At the SevenNet-l3i5 (machine-learned potential) level, Ac1 K2 La1 Se4 (space group P2/m, #10) shows a cell volume V of 273.7 Å³ and a number of formula units Z of 1.
According to r2SCAN+rVV10, K2 Pd1 Se2 (space group Immm, #71) has a cell volume V of 264.3 Å³ and a number of atoms in the cell of 10.
At the r2SCAN+rVV10 level, cubic BaZrO3 (space group Pm-3m) shows a unit-cell volume of 73.75 Å³, a number of formula units Z of 1 and a volume per atom of 14.75 Å³.
According to MACE-MPA-0 (machine-learned potential), chalcopyrite ZnSnSb$_{2}$ has a unit cell volume (16 atoms) of 514.9 Å³ and a volume per atom of 32.18 Å³.